Simulation summary

Crystal, Space group, Case, Method, Effective energy of the polar optical phonons [meV], Longitudinal modulus CL as entered in AMSET [GPa]
Sr₂Sn, #62, "temperature: 900, carriers: electrons, doping: 19", r2SCAN, 15, 48